Calculated properties

When PbSe(111) on a Cu2HgSiS4(010) substrate is calculated with r2SCAN+rVV10 with HSE06 band edges, the valence band offset (PbSe relative to Cu2HgSiS4) is 1.57 eV.
We ran r2SCAN+U+rVV10 and HSE06 on FeWO4Cl in P4/nmm (remark: has imaginary modes) and found that its high-frequency dielectric constant is 3.89, its ionic contribution to the dielectric constant is 6.26, its real part of the refractive index is 1.97, its double refraction is 0.008, its reflectance in the transparent region below the gap is 0.107 and its αe is 13.4 Å³ per formula unit.
We ran r²SCAN on C1 Lu1 Rh3 in Pm-3m and found that its Lu 5d partial density of states at the Fermi level per eV per Lu atom is 0.009, its Lu 4f partial density of states at the Fermi level per eV per Lu atom is 0.00, its Rh 4d partial density of states at the Fermi level per eV per Rh atom is 0.10 and its C 2p partial density of states at the Fermi level per eV per C atom is 0.030.
We ran r2SCAN+rVV10 on Co3 Pd1 Te8 in P2/m (remark: the magnetic order is undecided) and found that its largest site-resolved magnetic moment is 1.33 μB, its net magnetization is 0.16 T, its modulus of the electron spin polarization P(EF) is 7 % and its ferromagnetic stabilization energy relative to the lowest competing magnetic order is 5.2 meV per magnetic atom.